Simulation summary

Ho3In5 (Cmcm) was studied in DFT-r2SCAN, where its ⟨V_Bader⟩(Ho) equals 18.9 Å³ and its ⟨V_Bader⟩(In) equals 29.0 Å³. Within DFT-r2SCAN, CaCo2Ga3 (Cmcm) is found to have a ⟨V_Bader⟩(Ca) of 14.5 Å³, a ⟨V_Bader⟩(Co) of 14.9 Å³ and a ⟨V_Bader⟩(Ga) of 18.0 Å³.